Simulation summary

At the HSE06 with spin–orbit coupling level, holes in tetragonal RbAlN4H8 (#85) (remark: The holes are so heavy that they may hop rather than move in bands, which the calculation assumes) shows a thermoelectric power (TEP) at 300 K with doping of 1e+18 per cubic centimetre of 759 μV/K, a thermoelectric power (TEP) at 300 K with doping of 1e+19 per cubic centimetre of 561 μV/K, a thermoelectric power (TEP) at 300 K with doping of 1e+20 per cubic centimetre of 362 μV/K and a thermoelectric power (TEP) at 300 K with doping of 1e+21 per cubic centimetre of 164 μV/K.

According to r2SCAN+rVV10, trigonal ScSiTe3 (#162) (at a temperature of 300 K) has an a-axis κph within one 100 nm crystallite of 3.8 W/mK, a κL along b in a single 100 nm grain of 3.8 W/mK and a lattice thermal conductivity along the c axis within a single 100 nm grain of 0.74 W/mK.

At the optB86b-vdW level, monoclinic ZnPS3 (#12) (remark: doubtful: it includes the strain energy of another functional's geometry) shows a formation energy per atom of -0.53 eV per atom.

At the r2SCAN level, monoclinic BiGdO4 (#14) (at a temperature of 600 K) shows a median mean free path Λ of thermal energy carriers of 8.7 nm, a median vg (heat carriers) of 2.4 km/s and a median phonon lifetime (heat-carrying modes) of 3.8 ps.

According to r2SCAN, monoclinic Pd2Ca3Ge4 (#12) has a Pd-site Vzz of 5.98 ×10²¹ V/m², an electric field gradient asymmetry η at the palladium nucleus of 0.09, an absolute value of the nuclear quadrupole coupling constant of palladium of 95.4 MHz and a highest pure quadrupole resonance frequency of palladium of 28.6 MHz.

At the r2SCAN level, hexagonal Al2SrO4 (#173) shows a G of 46.4 GPa, a Young's modulus of elasticity of 118 GPa, a ν of 0.28, a density of 3.55 g/cm³, a bulk modulus of 87.0 GPa and a universal anisotropy index (5G_V/GR + KV/KR − 6) of 0.09.

At the r2SCAN+rVV10 level, Al (100) with a Ta2C (01-11) overlayer, lattice match 4 shows a work of interfacial separation of 3.08 J/m2, a shortest interfacial contact distance of 2.07 Å and a Φ(Ta2C) − Φ(Al) of 0.200 eV.

According to r2SCAN+rVV10, orthorhombic BiBa2As2 (#65) has a Ba-site Vzz of 5.37 ×10²¹ V/m², an electric field gradient asymmetry η at the barium nucleus of 0.22, an absolute value of the nuclear quadrupole coupling constant of barium of 30.7 MHz, a highest pure quadrupole resonance frequency of barium of 15.5 MHz, a Bi-site Vzz of 139 ×10²¹ V/m² and an electric field gradient asymmetry η at the bismuth nucleus of 0.18.